Calculated properties

1. SbS [P-3m1]: r²SCAN+rVV10 5s-projected electron count per Sb site in the occupied bands 1.9, occupied Sb 5s band centre relative to EF -8.85 eV, 5p-projected electron count per Sb site in the occupied bands 2.6, 3p-projected electron count per S site in the occupied bands 4.6, occupied S 3p band centre relative to EF -3.79 eV
2. IrTe5 [C2/m], (010) surface, 4.1 Å film: LDA (remark: doubtful) density of electronic states g(E) within roughly 0.2 eV on either side of the Fermi level 0.333 states/eV per atom
3. TiSi3O8 [P2/m], biaxial ε∥ = +1.5%, (001) plane: rigid-ion Morse (force field) volume per atom 9.0 Å³/atom
4. intermetallic ScCuZn4 [Pmma]: r²SCAN Bader volume averaged over Sc sites 12.1 Å3, Bader volume averaged over Cu sites 15.0 Å3, Bader volume averaged over Zn sites 16.1 Å3
5. amorphous Mg0.5Si0.5O0.91N0.39 on 4H-SiC: dielectric-dependent PBE0 (remark: a learned potential made the glass) calculated gate dielectric bandgap 5.694 eV
6. Ti2CoIr2AuAl2 [P-4m2]: r²SCAN titanium site moment 0.05 μ_B, cobalt site moment 1.64 μ_B
7. YAgZnF6 [P-31c], electrons: HSE06 with spin–orbit coupling thermopower at 600 K for a doping level of 1e+18 cm⁻³ -505 μV/K, thermopower at 600 K for a doping level of 1e+19 cm⁻³ -309 μV/K, thermopower at 600 K for a doping level of 1e+20 cm⁻³ -134 μV/K
8. ordered CaIn0.5Ga0.5N [P4mm], pressurized to 6 GPa: vdW-DF3-opt1 density of electronic states g(E) within roughly 0.2 eV on either side of the Fermi level 0.137 states/eV per atom
9. Li6Mn2O5F3 [Cc]: r²SCAN+U B0 99 GPa
10. intermetallic CoAl7 [Fm-3m], constrained to the CoPd7 lattice: PBEsol density of electronic states g(E) within roughly 0.2 eV on either side of the Fermi level 0.512 states/eV per atom, maximum site-projected spin moment 0.000 μ_B
11. lanthanum platinum selenide La2PtSe [P4/mmm]: r²SCAN+SOC density of electronic states g(E) within roughly 0.2 eV on either side of the Fermi level 0.920 states/eV per atom, average Fermi velocity 4.057 10⁵ m/s
12. francium scandium oxide FrScO2 [P63/mmc]: PET-MAD-S 1.6 (machine-learned potential) B0 115 GPa
13. Cs2RbIF6 [P-1]: r²SCAN VB1–VB2 splitting 0.00 eV
14. Na2C12(BH4) [P3m1]: r²SCAN+rVV10 sliding energy barrier 2.19 meV/Å², energy barrier for interlayer sliding at the more resistant gap if two exist 2.19 meV/Å²
15. PdSi4P4 [P1], at 600 K: r²SCAN median mean free path of heat-carrying phonons 62 nm, v_median of heat-carrying phonons 3.8 km s⁻¹, median lifetime of heat-carrying phonons 14 ps
16. potassium manganese telluride K6MnTe4 [P63mc]: r²SCAN+rVV10 and HSE06 longitudinal piezoelectric e constant maximised over direction 0.40 C/m2, effective d33 along the optimum direction 46.5 pC/N, maximum shear piezoelectric charge constant 48.3 pC/N, magnitude of the hydrostatic piezoelectric coefficient dh 15.5 pC/N, highest longitudinal piezoelectric coefficient g 542 mV m/N, maximum thickness-mode electromechanical coupling coefficient k_t² 13.0 %
17. monoclinic hafnium oxide [P21/c], tin dopant on a hafnium site next to an oxygen monovacancy: r²SCAN lowest energy found at a separation of 3.57 Å relative to the nearest-neighbor pair (charge state +2) 0.42 eV, lowest energy found at a separation of 3.73 Å relative to the nearest-neighbor pair (charge state +2) 0.37 eV, lowest energy found at a separation of 3.92 Å relative to the nearest-neighbor pair (charge state +2) 0.34 eV, lowest energy found at a separation of 4.28 Å relative to the nearest-neighbor pair (charge state +2) 0.31 eV, lowest energy found at a separation of 4.52 Å relative to the nearest-neighbor pair (charge state +2) 0.35 eV, lowest energy found at a separation of 4.77 Å relative to the nearest-neighbor pair (charge state +2) 0.35 eV
18. L12 TiPt3, calculated at 600 K: r²SCAN median mean free path of heat-carrying phonons 4.2 nm, v_median of heat-carrying phonons 2.0 km s⁻¹, median lifetime of heat-carrying phonons 2.6 ps
19. TaTi3C2Ge2 [Pmm2], +1.6% axial strain in the [001] direction: r²SCAN calculated bandgap 0.00 eV
20. barium lanthanum ruthenium antimonide Ba2LaRu6Sb6 [Fmmm]: r²SCAN E_f -0.54 eV atom⁻¹
21. Co2VGa [Fm-3m]: r²SCAN average Bader charge of Co -0.55 e, average Bader charge of V 1.05 e, average Bader charge of Ga 0.05 e
22. ordered Mg0.5Hg0.5O [R-3m], oxygen monovacancy, in equilibrium with the host's decomposition products: r²SCAN with HSE06 band edges (remark: further charges may be stable) defect formation energy of the +2 charge state for EF at the valence band edge 0.14 eV, defect formation energy of the +1 charge state for EF at the valence band edge 0.17 eV, defect formation energy of the 0 charge state for EF at the valence band edge 1.58 eV
23. Na2KPS4 [I-42m]: PBEsol volume per atom 24.5 Å³/atom
24. Rb3Ag(SeO4)2 [P-3m1]: r²SCAN Bader volume averaged over Rb sites 24.9 Å3, Bader volume averaged over Ag sites 18.5 Å3, Bader volume averaged over Se sites 8.4 Å3, Bader volume averaged over O sites 16.9 Å3